{"formula": "Cs2RuAsH6", "sg": "Imm2", "xc": "r²SCAN", "net magnetisation per formula unit [μB]": 0.00}
{"formula": "Sr7Cu24PtO32", "sg": "Cmm2", "xc": "r2SCAN+U", "net magnetic moment [μB per formula unit]": 0.00}
{"formula": "RbSr2Mo2O8(OH)·H2O", "sg": "Cm", "xc": "r²SCAN", "net moment [μB/formula unit]": 0.00}
{"formula": "Sc3AgIn2", "sg": "P4/mmm", "xc": "r²SCAN", "net magnetic moment [μB/formula unit]": 0.00}